Computed values

crystal  symmetry  theory  calculated VBM–CBM gap [eV]
ordered Sn0.25Si0.75O2  C2/m, #12  HSE06@PBE  5.04